{"formula": "In0.1875Al0.375Ga0.4375As/GaSb0.125As0.875 interface, (110) orientation, at the in-plane lattice constant of In0.1875Al0.8125As", "xc": "HSE06 with spin–orbit coupling", "conduction band step from the first layer to the second layer [eV]": -0.258, "valence band step from the second layer to the first layer [eV]": -0.364, "computed bandgap of the first layer [eV]": 1.519, "computed bandgap of the second layer [eV]": 0.897}